First-principles data

Task: estimate the r²SCAN with spin–orbit coupling result for CdGa2Br6 in C2/c.
Answer: spin splitting ΔE_VB 0.00 meV, linear spin-splitting coefficient for holes 0.00 eV Å, magnitude of the conduction-band spin splitting 0.00 meV and conduction-band spin-splitting constant α 0.00 eV Å

Task: estimate the HSE06 hybrid DFT result for perovskite GaLuO3.
Answer: calculated band gap 5.74 eV

Q: What does r2SCAN meta-GGA give for Co55B22Fe18Sc5 metallic glass (remark: a learned potential made the glass)?
A: The specific heat capacity in the harmonic approximation at 500 K is 0.498 J g⁻¹ K⁻¹ and the specific heat capacity in the harmonic approximation at 600 K is 0.507 J g⁻¹ K⁻¹.

Q: What does GW (G₀W₀@HSE06) give for MnCoSe2 in P-4m2?
A: The calculated band gap is 1.49 eV.

Q: What does r2SCAN meta-GGA give for Ga5Ba4 in P63/mmc?
A: The ε_2^inter(0.5 eV) is 38, the ε_2^inter(0.75 eV) is 33, the ε_2^inter(1 eV) is 23, the ε_2^inter(1.25 eV) is 25, the ε_2^inter(1.5 eV) is 24 and the ε_2^inter(2 eV) is 23.

Q: What does r²SCAN+rVV10 give for PdB2S4O16 in P-1?
A: The mean on-site interatomic force constant (IFC) for Pd is 339 N/m, the mean on-site interatomic force constant (IFC) for B is 474 N/m, the mean on-site interatomic force constant (IFC) for S is 1239 N/m and the mean on-site interatomic force constant (IFC) for O is 418 N/m.

Task: estimate the r2SCAN meta-GGA result for AlW3(100) in Pm-3n (terminated by half a layer of W, with W2Al beneath).
Answer: work function Φ 4.51 eV

Task: estimate the r²SCAN+rVV10 result for P63/mmc Os(10-11) on Pmn21 AgCd2GaS4(010).
Answer: smallest cross-interface atomic separation 2.36 Å and interface dipole 0.622 eV

Q: What does HSE06 with spin–orbit coupling give for n-type carriers in CdCa2As2 in Cmc21?
A: The absolute Seebeck coefficient S(T = 300 K) at doping level N = 1e+18 cm⁻³ is -261 μV K⁻¹, the absolute Seebeck coefficient S(T = 300 K) at doping level N = 1e+19 cm⁻³ is -119 μV K⁻¹, the absolute Seebeck coefficient S(T = 300 K) at doping level N = 1e+20 cm⁻³ is -78 μV K⁻¹ and the absolute Seebeck coefficient S(T = 300 K) at doping level N = 1e+21 cm⁻³ is -35 μV K⁻¹.

Q: What does r²SCAN+rVV10 shifted to the HSE06 gap give for K2NpS3 in C2/m?
A: The static refractive index n(0) is 2.13, the electronic contribution to the dielectric constant is 4.53, the index of refraction n for 589 nm light is 2.26, the long-wavelength birefringence is 0.156, the optical anisotropy Δn (589 nm) is 0.256 and the direct absorption edge (α = 1 μm⁻¹) is 2.63 eV.

Q: What does r2SCAN meta-GGA give for BiInAu3 in P21/m?
A: The ε_2^inter(3 eV) is 9.8 and the ε_2^inter(5 eV) is 5.2.

Task: estimate the r2SCAN meta-GGA result for AgBiO3 in Cmmm.
Answer: magnetization M 0.00 μ_B/atom

Task: estimate the r2SCAN meta-GGA result for In2Ca4N in I41/amd.
Answer: C11 90.6 GPa, C12 30.4 GPa, C13 28.4 GPa, C33 76.5 GPa, C44 42.8 GPa and C66 43.4 GPa

Q: What does r2SCAN meta-GGA give for V3Mn20C6 in I4/mmm?
A: The K_0 is 132 GPa.

Q: What does r²SCAN with HSE06 band edges give for a Ca5Si3 contact to Si(110), with segregated Er (remark: this method failed its lab check; 4f levels left out)?
A: The n-type SBH is 0.36 eV and the p-type SBH is 0.76 eV.

Task: estimate the r²SCAN+rVV10 result for AgCu2Pd4H3 in I4mm.
Answer: magnetization M 0.00 μ_B/atom